| compound | symmetry | system | functional | remark | result |
|---|---|---|---|---|---|
| FeGa4Al | I4/mcm | - | r2SCAN+SOC | - | orbital moment of Fe for c-axis magnetisation 0.058 μB |
| RbCeS$_{2}$ | R$\bar{3}$m | +4.5% shear strain between [11-20] and [0001] | r2SCAN+SOC | - | net spin moment 0.2 μB/atom |
| VAu$_{4}$ | I4/m | - | PBEsol | - | electronic mean free path λ at room temperature weighted by contribution to the current 4.5 nm; abs((j_↑ − j_↓)/(j_↑ + j_↓)) 0.0 % |
| Sc$_{6}$O$_{5}$N | C2/m | - | r²SCAN | - | volume 11 Å3/atom |
| CaCo$_{2}$Si$_{2}$N | I4/mmm | B dopant on a N site, 1 in 5 | PBEsol+DMFT | - | largest long-lived d-shell local moment in the paramagnetic state 0.111 μB; highest instantaneous on-site magnetic moment of the d electrons 1.341 μB |
| PdP2S4 | P21/c | no spin | r2SCAN+rVV10 | - | formation enthalpy -0.2 eV/atom |
| PbY$_{5}$Te$_{4}$ | I4/m | - | r2SCAN+rVV10 | - | unscreened free-carrier plasma energy ħω_p 4.17 eV; minimum unscreened ħω_p over polarizations 3.92 eV; lowest plasmon excitation energy 1.41 eV; optical transparency window width ΔE above the plasmon 0.00 eV; solar absorptivity of the opaque material 56 %; T$_{vis}$ of a 10 nm film 44 % |
| RhCu4Zn | C2/m | - | r²SCAN | - | Rh 4d PDOS at E$_{F}$ (states/eV/Rh atom) 0.74; Cu 3d PDOS at E$_{F}$ (states/eV/Cu atom) 0.13; Zn 3d PDOS at E$_{F}$ (states/eV/Zn atom) 0.007 |
| Ba$_{2}$PtO$_{3}$ | Immm | - | r2SCAN+SOC | The undoped crystal's own electrons and holes change the coefficient by 10 μV/K or more up to 10¹⁸ per cm³ at 300 K, up to 10²⁰ at 600 K and up to 10²⁰ at 900 K, and the second set's often at heavier doping and lower temperature too. Those values, of which some even have their sign reversed, hang on the gap, and on giving electrons and holes the same relaxation time. r2SCAN usually makes a gap too narrow. HSE06 gives these bands a gap of 1.71 eV | intrinsic σ/τ along c at room temperature 0.00028 ×10¹⁸ per Ω m s; intrinsic σ/τ along c at 600 K 0.021 ×10¹⁸ per Ω m s; intrinsic σ/τ along c at 900 K 0.091 ×10¹⁸ per Ω m s |
| YInCO | P6$_{3}$mc | - | HSE06 | - | density ρ 6.193 g cm⁻³; average nearest-neighbor distance 2.219 Å; unit-cell parameter a 3.589 Å; unit-cell parameter c 11.14 Å; average distance d$_{avg}$ from In to the 4 nearest atoms 2.235 Å |
| Zr6SnSb2 | P-62m | - | r²SCAN | - | intraband plasma frequency 1.61 eV; square root of the mean-square Fermi velocity 2.95 ×10⁵ m/s; resistivity–mean free path product (ρλ) 58.9 ×10⁻¹⁶ Ω m²; minimum plasma energy ħω_p 1.59 eV; ω$_{p}$,max 1.65 eV; resistivity scaling figure of merit ρλ for the best axis 56.7 ×10⁻¹⁶ Ω m² |
| FrRuS$_{2}$ | Immm | - | r2SCAN+rVV10 shifted to the HSE06 gap | - | refractive index in the long-wavelength limit 2.96; optical dielectric constant 8.75; refractive index at a wavelength of 589 nm 2.81; long-wavelength birefringence 1.157; Δn(589 nm) 1.695; direct absorption edge (α = 1 μm⁻¹) 1.19 eV |